Computed values

Calculations on Ga2ZnS4 [P-42m] with r2SCAN yield a total spin moment of 0.00 μB/formula unit.

Calculations on CuAuPt4Co2 [P4mm] with HSE12 yield a magnetic moment per formula unit of 5.66 μB.

With r2SCAN+U, we obtain for NaMn2V2P3O12 [C2/c] a M_tot per f.u. of 0.00 Bohr magnetons.

Calculations on Ni3PtCo3Mn [P-4m2] with WC (remark: another spin order may be lower) yield a net moment of 8.98 μB/formula unit.

With r2SCAN+rVV10, we obtain for Rb2HgSe2 [Ibam] a M_tot per f.u. of 0.00 Bohr magnetons.

Calculations on CrN [Cmcm] with r2SCAN yield a net magnetic moment of 0.00 μB/formula unit.

With rev-vdW-DF2, we obtain for orthorhombic CuS [Cmcm] a net magnetic moment of 0.00 μB/formula unit.

With r2SCAN, we obtain for WMgCa2O6 [I4/m] a M_tot per f.u. of 0.00 Bohr magnetons.

With r2SCAN, we obtain for Ba2La2Co4O11 [P4/mmm] (remark: the magnetic order is undecided) a total magnetic moment of 4.00 μB per formula unit.

With LDA, we obtain for CoTiCu2 [Pmmm] a magnetic moment per formula unit of 0.00 μB.

Calculations on NbVO4 [Cmm2] with r2SCAN (remark: other calculations of this phase find no net moment) yield a total spin moment of 2.00 μB per formula unit.

With PBE, we obtain for Mn2NiZnAl4 [Pmmm] (remark: another spin order may be lower) a net magnetic moment of 4.46 μB/formula unit.